{"compound": "CaBe2Ge2-type SrPt2As2", "method": "DFT-r2SCAN", "mean Bader charge (Sr) [e]": 1.45, "mean Bader charge (Pt) [e]": -0.69, "mean Bader charge (As) [e]": -0.04}
{"compound": "orthorhombic BaPd5Au7", "space_group": "#44", "method": "DFT-r2SCAN", "mean Bader charge (Ba) [e]": 1.38, "mean Bader charge (Pd) [e]": -0.05, "mean Bader charge (Au) [e]": -0.16}
{"compound": "hexagonal Nb4SnC2Te", "space_group": "#187", "method": "DFT-r2SCAN", "mean Bader charge (Nb) [e]": 1.33, "mean Bader charge (Sn) [e]": -0.69, "mean Bader charge (C) [e]": -1.88, "mean Bader charge (Te) [e]": -0.87}
{"compound": "tetragonal CuCoCrO4", "space_group": "#91", "method": "r2SCAN+U", "mean Bader charge (Cu) [e]": 1.20, "mean Bader charge (Co) [e]": 1.50, "mean Bader charge (Cr) [e]": 1.87, "mean Bader charge (O) [e]": -1.14}
{"compound": "orthorhombic Ni12B5As", "space_group": "#71", "method": "DFT-r2SCAN", "mean Bader charge (Ni) [e]": 0.11, "mean Bader charge (B) [e]": -0.19, "mean Bader charge (As) [e]": -0.37}
{"compound": "tetragonal Y2NiCu4Ga3", "space_group": "#115", "method": "DFT-r2SCAN", "mean Bader charge (Y) [e]": 1.75, "mean Bader charge (Ni) [e]": -0.42, "mean Bader charge (Cu) [e]": -0.55, "mean Bader charge (Ga) [e]": -0.29}
{"compound": "orthorhombic BaNiF5", "space_group": "#71", "method": "r2SCAN+U", "mean Bader charge (Ba) [e]": 1.77, "mean Bader charge (Ni) [e]": 1.71, "mean Bader charge (F) [e]": -0.69}
{"compound": "trigonal NiPo2", "space_group": "#164", "method": "r2SCAN+rVV10", "mean Bader charge (Ni) [e]": -0.06, "mean Bader charge (Po) [e]": 0.03}
{"compound": "orthorhombic Cu5AuZn6", "space_group": "#65", "method": "DFT-r2SCAN", "mean Bader charge (Cu) [e]": -0.12, "mean Bader charge (Au) [e]": -0.82, "mean Bader charge (Zn) [e]": 0.24}
{"compound": "monoclinic HgBiSb", "space_group": "#12", "method": "r2SCAN+rVV10", "mean Bader charge (Hg) [e]": -0.09, "mean Bader charge (Bi) [e]": 0.31, "mean Bader charge (Sb) [e]": -0.22}
{"compound": "Fe5Pt4Au", "space_group": "P4/mmm", "method": "DFT-r2SCAN", "mean Bader charge (Fe) [e]": 0.75, "mean Bader charge (Pt) [e]": -0.78, "mean Bader charge (Au) [e]": -0.62}
{"compound": "tetragonal Cs2YbMgAs2", "space_group": "#115", "method": "r2SCAN+rVV10", "mean Bader charge (Cs) [e]": 0.66, "mean Bader charge (Yb) [e]": 1.32, "mean Bader charge (Mg) [e]": 1.52, "mean Bader charge (As) [e]": -2.08}
{"compound": "rhombohedral KDyO2", "space_group": "#166", "method": "DFT-r2SCAN", "mean Bader charge (K) [e]": 0.81, "mean Bader charge (Dy) [e]": 2.11, "mean Bader charge (O) [e]": -1.46}
{"compound": "orthorhombic CaCoB4", "space_group": "#55", "method": "DFT-r2SCAN", "mean Bader charge (Ca) [e]": 1.36, "mean Bader charge (Co) [e]": 0.33, "mean Bader charge (B) [e]": -0.42}
{"compound": "NaTl3Ga2I6", "space_group": "C2/m", "method": "r2SCAN+rVV10", "mean Bader charge (Na) [e]": 0.87, "mean Bader charge (Tl) [e]": 0.58, "mean Bader charge (Ga) [e]": 0.56, "mean Bader charge (I) [e]": -0.62}
{"compound": "orthorhombic CoGe3", "space_group": "#64", "method": "DFT-r2SCAN", "mean Bader charge (Co) [e]": -0.23, "mean Bader charge (Ge) [e]": 0.08}